DFT results

We ran HSE on the point defect Zn_S in 15R-ZnS (site 3a: 0 0 0.32) (remark: further charges may be stable) and found that its transition level ε(+1/+2) measured from the VBM is 1.83 eV, its transition level ε(+1/+2) measured down from the CBM is 1.59 eV, its transition level ε(0/+1) measured from the VBM is 2.01 eV, its transition level ε(0/+1) measured down from the CBM is 1.41 eV, its transition level ε(-1/0) measured from the VBM is 2.90 eV and its transition level ε(-1/0) measured down from the CBM is 0.52 eV.
We ran PBE0 on a Si_Al-V_Al pair in sapphire (Al2O3) (remark: Si_Al–v_Al(-4) may not be converged; Si_Al–v_Al can rearrange into a lower defect) and found that its transition level ε(-4/-2) measured from the VBM is 8.42 eV.
We ran HSE on the point defect Al_Ge in ordered MgGe0.5Si0.5N2 (space group No. 31) (remark: further charges may be stable) and found that its transition level ε(-1/0) measured from the VBM is 0.75 eV and its transition level ε(-1/0) measured down from the CBM is 3.22 eV.
We ran HSE on the point defect S_In in InAsS3 (space group No. 36) (remark: further charges may be stable) and found that its transition level ε(0/+1) measured from the VBM is 1.50 eV and its transition level ε(0/+1) measured down from the CBM is 0.00 eV.
We ran r²SCAN with HSE06 band edges on the point defect Si_V in K3VO3S (space group No. 11) and found that its transition level ε(-1/0) measured from the VBM is 1.10 eV and its transition level ε(-1/0) measured down from the CBM is 3.24 eV.
When the point defect F_O in ZnSe2O5 (space group No. 60) (4c site (0, 0.43, 0.25)) is calculated with DD-RSH-CAM, the transition level ε(0/+1) measured from the VBM is 3.15 eV, the transition level ε(0/+1) measured down from the CBM is 2.46 eV, the transition level ε(-1/0) measured from the VBM is 3.57 eV and the transition level ε(-1/0) measured down from the CBM is 2.05 eV.
When a Ga_Si-Na_i pair in alpha-quartz SiO2 (space group No. 154) is calculated with HSE (remark: the host may rearrange around Ga_Si–Na_i(-2); Ga_Si–Na_i(-2) may not be converged; some electrons of Ga_Si–Na_i(-2) may be the host's own), the transition level ε(-2/0) measured from the VBM is 7.14 eV and the transition level ε(-2/0) measured down from the CBM is 0.64 eV.
We ran r²SCAN with HSE06 band edges on the point defect Sm_Bi in orthorhombic Bi2SiO5 (space group No. 36) (remark: further charges may be stable; 4f levels left out) and found that its transition level ε(0/+2) measured from the VBM is 0.57 eV and its transition level ε(0/+2) measured down from the CBM is 3.45 eV.
When the point defect V_Cl in Tm4O4(BO3)Cl (space group No. 14) is calculated with HSE (remark: further charges may be stable; 4f levels left out), the transition level ε(0/+1) measured from the VBM is 4.85 eV, the transition level ε(0/+1) measured down from the CBM is 1.68 eV, the transition level ε(-1/0) measured from the VBM is 5.55 eV and the transition level ε(-1/0) measured down from the CBM is 0.98 eV.
When an Al_Hf-La_Hf pair in ordered Hf0.5Zr0.5O2 (space group No. 7) (chemically ordered alloy) is calculated with HSE (remark: the host may rearrange around Al_Hf–La_Hf(0)), the transition level ε(-2/0) measured from the VBM is 1.59 eV and the transition level ε(-2/0) measured down from the CBM is 3.99 eV.
We ran r²SCAN with HSE06 band edges on La on Ca's site in Ca3SiO (space group Imma) (site 4e at 0 0.25 0.04) and found that its transition level ε(0/+1) measured from the VBM is 0.59 eV and its transition level ε(0/+1) measured down from the CBM is 0.00 eV.
We ran DD-RSH-CAM on the point defect V_O in Ba3Al(BO3)3 (space group No. 148) (Wyckoff position 18f (0.04, 0.14, 0.38)) and found that its transition level ε(0/+2) measured from the VBM is 5.51 eV, its transition level ε(0/+2) measured down from the CBM is 2.76 eV, its transition level ε(-1/0) measured from the VBM is 7.15 eV, its transition level ε(-1/0) measured down from the CBM is 1.11 eV, its transition level ε(-2/-1) measured from the VBM is 7.59 eV and its transition level ε(-2/-1) measured down from the CBM is 0.67 eV.
When the point defect Yb_La in glassy La2O3 (site-averaged) is calculated with r²SCAN (remark: the same calculation in HSE06 failed its lab check; a learned potential made the glass), the transition level ε(0/+1) measured from the VBM is 0.12 eV and the transition level ε(-1/0) measured from the VBM is 2.75 eV.
When the point defect V_S in alpha-Tb2S3 (4c site (0.27, 0.25, 0.2)) is calculated with DD-RSH-CAM (remark: further charges may be stable; 4f levels left out), the transition level ε(+1/+2) measured from the VBM is 1.41 eV, the transition level ε(+1/+2) measured down from the CBM is 0.08 eV, the transition level ε(0/+1) measured from the VBM is 1.47 eV and the transition level ε(0/+1) measured down from the CBM is 0.02 eV.
We ran HSE on K on Ba's site in BaTa2O6 (space group P-31m) (remark: further charges may be stable) and found that its transition level ε(-1/+1) measured from the VBM is 0.73 eV and its transition level ε(-1/+1) measured down from the CBM is 5.21 eV.
When the point defect V_O in Mg5(BO3)3F (space group No. 62) (on the 8d position, fractional coordinates 0.01, 0.14, 0.81) is calculated with r²SCAN with HSE06 band edges (remark: further charges may be stable), the transition level ε(0/+2) measured from the VBM is 3.78 eV, the transition level ε(0/+2) measured down from the CBM is 3.49 eV, the transition level ε(-1/0) measured from the VBM is 6.88 eV and the transition level ε(-1/0) measured down from the CBM is 0.38 eV.
We ran r²SCAN with HSE06 band edges on the point defect Tb_i in Tb3Cu3Sb4 (space group No. 220) (remark: 4f levels left out) and found that its transition level ε(+2/+3) measured from the VBM is 0.43 eV and its transition level ε(+2/+3) measured down from the CBM is 0.15 eV.
We ran r²SCAN with HSE06 band edges on the point defect V_As in Sr3Mg2Cu2As4 (space group No. 164) (Wyckoff position 2d (1/3, 2/3, 0.61)) and found that its transition level ε(0/+1) measured from the VBM is 0.86 eV and its transition level ε(0/+1) measured down from the CBM is 0.14 eV.
When the point defect O_Sb in ordered Ga0.875Al0.125Sb (space group No. 216) (16e site (0.37, 0.37, 0.37)) is calculated with r²SCAN+rVV10 with HSE06 band edges (remark: further charges may be stable), the transition level ε(-1/+1) measured from the VBM is 0.23 eV and the transition level ε(-1/+1) measured down from the CBM is 0.69 eV.
When the point defect H_i in palmierite (K2Pb(SO4)2) is calculated with DD-RSH-CAM, the transition level ε(-1/+1) measured from the VBM is 5.59 eV and the transition level ε(-1/+1) measured down from the CBM is 2.52 eV.
We ran DD-RSH-CAM on Li on Zn's site in Y2ZnO4 (space group C2/m) (remark: further charges may be stable) and found that its transition level ε(-1/+1) measured from the VBM is 1.88 eV and its transition level ε(-1/+1) measured down from the CBM is 4.14 eV.
When the point defect La_Sr in antiferrodistortive SrTiO3 is calculated with r²SCAN with HSE06 band edges (remark: further charges may be stable; By its imaginary polar vibration the perfect crystal would distort at 0 K, and these numbers are for the undistorted form), the transition level ε(0/+1) measured from the VBM is 3.38 eV and the transition level ε(0/+1) measured down from the CBM is 0.00 eV.
We ran r²SCAN with HSE06 band edges on Sb on Sn's site in Ca2Sn (space group Pnma) (remark: further charges may be stable) and found that its transition level ε(0/+1) measured from the VBM is 0.39 eV and its transition level ε(0/+1) measured down from the CBM is 0.01 eV.
We ran HSE on Na vacancy in Na2Ba2UO2S4 (space group P-1) (remark: further charges may be stable) and found that its transition level ε(-1/0) measured from the VBM is 0.43 eV and its transition level ε(-1/0) measured down from the CBM is 2.13 eV.
We ran r²SCAN with HSE06 band edges on the point defect N_Al in Al7BN8 (space group No. 8) (Wyckoff position 4b at (0.26, 0.25, 0.51)) (remark: further charges may be stable) and found that its transition level ε(+1/+2) measured from the VBM is 1.91 eV, its transition level ε(+1/+2) measured down from the CBM is 3.17 eV, its transition level ε(0/+1) measured from the VBM is 2.53 eV, its transition level ε(0/+1) measured down from the CBM is 2.56 eV, its transition level ε(-1/0) measured from the VBM is 2.75 eV and its transition level ε(-1/0) measured down from the CBM is 2.34 eV.
When the point defect Pd_i in PdTiO4 (space group No. 109) is calculated with HSE, the transition level ε(+3/+4) measured from the VBM is 1.34 eV and the transition level ε(+3/+4) measured down from the CBM is 0.82 eV.
We ran HSE on the point defect I_Te in HgBeTe2 (space group No. 122) (remark: further charges may be stable) and found that its transition level ε(-1/+1) measured from the VBM is 1.86 eV and its transition level ε(-1/+1) measured down from the CBM is 0.04 eV.
We ran r²SCAN+rVV10 with HSE06 band edges on the point defect Co_Ga in AgCd2GaSe4 (space group No. 121) and found that its transition level ε(-1/0) measured from the VBM is 0.59 eV and its transition level ε(-1/0) measured down from the CBM is 0.86 eV.
We ran HSE on Ca vacancy in CaMg3(CO3)4 (space group R32) (remark: further charges may be stable) and found that its transition level ε(-2/-1) measured from the VBM is 1.32 eV and its transition level ε(-2/-1) measured down from the CBM is 5.71 eV.
When F on Te's site in AgCuAl2Te4 (space group I-42m) is calculated with HSE, the transition level ε(-1/+1) measured from the VBM is 0.77 eV and the transition level ε(-1/+1) measured down from the CBM is 0.72 eV.
We ran r²SCAN with HSE06 band edges on the point defect Al_Zr in Zr3O3N2 (space group No. 8) (site 2a: 0.72 0 0.87) (remark: further charges may be stable) and found that its transition level ε(-1/0) measured from the VBM is 0.45 eV and its transition level ε(-1/0) measured down from the CBM is 3.43 eV.
When interstitial Se in CdBe2Se3 (space group Fdd2) is calculated with HSE, the transition level ε(+1/+2) measured from the VBM is 0.31 eV, the transition level ε(+1/+2) measured down from the CBM is 3.03 eV, the transition level ε(0/+1) measured from the VBM is 0.52 eV, the transition level ε(0/+1) measured down from the CBM is 2.82 eV, the transition level ε(-2/0) measured from the VBM is 2.49 eV and the transition level ε(-2/0) measured down from the CBM is 0.85 eV.